cubic Cu₃TaS₄(100)/tetragonal BaWO₄(001) heterojunction
functional: r2SCAN+rVV10 with HSE06 band edges
valence band offset (Cu₃TaS₄ relative to BaWO₄): 2.75 eV
conduction band offset (Cu₃TaS₄ relative to BaWO₄): -0.62 eV

Ca13Al14 (C2/m)
functional: r²SCAN
elastic stiffness constant C46: 3.8 GPa

AlNiFeHf (F-43m, #216)
functional: r²SCAN
imaginary part of the interband dielectric function at 3 eV: 12
imaginary part of the interband dielectric function at 5 eV: 13

NaBC (P-6m2)
functional: r2SCAN shifted to the HSE06 gap
calculated absorption edge offset above E_g: 0.99 eV
direct optical absorption onset E_onset at 10 μm⁻¹: 2.03 eV
maximum theoretical PV efficiency for a 0.5-micrometer-thick absorber (direct absorption only): 9.5 %

AgZr₂P₃O₁₂ (R-3c, #167), electrons
functional: r2SCAN + SOC
remark: The electrons are so heavy that they may hop rather than move in bands, which the calculation assumes
thermoelectric power (TEP) at 600 K with doping of 1e+18 per cubic centimetre: -776 μV/K
thermoelectric power (TEP) at 600 K with doping of 1e+19 per cubic centimetre: -577 μV/K
thermoelectric power (TEP) at 600 K with doping of 1e+20 per cubic centimetre: -380 μV/K
thermoelectric power (TEP) at 600 K with doping of 1e+21 per cubic centimetre: -187 μV/K

CaAgZn2 (Cmcm)
functional: r²SCAN
mean Bader charge on calcium atoms: 1.38 e
mean Bader charge on silver atoms: -0.80 e
mean Bader charge on zinc atoms: -0.29 e

AgC₅O₃NH₄S (C2, #5), holes
functional: HSE06 + SOC
remark: The holes are so heavy that they may hop rather than move in bands, which the calculation assumes
thermoelectric power (TEP) at 300 K with doping of 1e+18 per cubic centimetre: 722 μV/K
thermoelectric power (TEP) at 300 K with doping of 1e+19 per cubic centimetre: 524 μV/K
thermoelectric power (TEP) at 300 K with doping of 1e+20 per cubic centimetre: 326 μV/K
thermoelectric power (TEP) at 300 K with doping of 1e+21 per cubic centimetre: 126 μV/K

MgLaRbBr₆ (P-31c, #163)
functional: r2SCAN+rVV10
4p orbital population per Rb atom (occupied states): 6.0
VBM-referenced center of mass of the occupied Rb 4p partial DOS: -8.69 eV
5d orbital population per La atom (occupied states): 1.6
4f orbital population per La atom (occupied states): 0.2
VBM-referenced center of mass of the occupied La 4f partial DOS: -0.48 eV
4p orbital population per Br atom (occupied states): 5.6

CsSrN₉ (C2/c, #15)
functional: r²SCAN
m*_DOS (electrons): 2.0 mₑ
effective DOS N_c (T = 300 K): 6.9e+19 per cm³
CB1–CB2 separation: 0.28 eV
hole effective mass: 5.4 mₑ
m_dh*: 5.0 mₑ
N_v at 300 K: 2.8e+20 per cm³

Ni(111)–GaSe monolayer interface
functional: r2SCAN+rVV10 with HSE06 band edges
remark: this method failed a lab check: a barrier's change between two contacts, against spectra
Schottky barrier Φ_n: 0.893 eV
Schottky barrier Φ_p: 2.095 eV

BiAsSe3 (P21/m)
functional: r2SCAN+rVV10 shifted to the HSE06 gap
calculated absorption edge offset above E_g: 0.36 eV
direct optical absorption onset E_onset at 10 μm⁻¹: 1.37 eV
direct contribution to the absorption coefficient at 589 nm: 27 per μm
maximum theoretical PV efficiency for a 0.5-micrometer-thick absorber (direct absorption only): 20.4 %

TcMo₂TaS₈ (Cmcm, #63)
functional: HSE06+D3
E_form: -1.02 eV per atom

cubic GaAs(110) deposited on tetragonal InGaP₂(100) [zincblende (110)]
functional: r2SCAN+rVV10
work per unit area to separate the interface into two free surfaces: 1.82 J m⁻²
minimum interfacial distance: 2.35 angstrom
interface dipole (ID): -0.180 eV

Ti₂HfSi₂ (P4/mbm, #127)
functional: HSE12s
calculated VBM–CBM gap: 0.00 eV

HfLaSiB₃O₁₀ (Pc, #7)
functional: HSE
E_form: -2.97 eV per atom

La3BeScS7 (P63)
functional: r²SCAN
specific heat capacity at constant volume c_V (T = 298 K): 0.387 J/(g K)